{"formula": "Ti2MnFe3", "sg": "R-3m, No. 166", "xc": "r²SCAN", "volume of the unit cell (hexagonal axes, 18 atoms) [Å³]": 242.3}
{"formula": "half-Heusler HfIrAs", "xc": "r²SCAN", "volume of the unit cell (Z = 4) [Å³]": 226.8, "volume per atom [Å³]": 18.90}
{"formula": "strontium nitride chloride", "sg": "R-3m, No. 166", "xc": "PBEsol", "volume of the unit cell (hexagonal axes) [Å³]": 269.4, "number of formula units Z": 3, "volume per atom [Å³]": 22.45}
{"formula": "Cs2RbPaS4", "sg": "P2/m, No. 10", "xc": "r2SCAN+rVV10", "volume of the unit cell [Å³]": 265.8, "number of formula units Z": 1, "volume per atom [Å³]": 33.23}